Computed values

Q: What does r²SCAN+rVV10 give for GeNd5S4 (space group #87)?
A: The cell volume is 490.0 Å³ and the number of atoms in the cell is 20.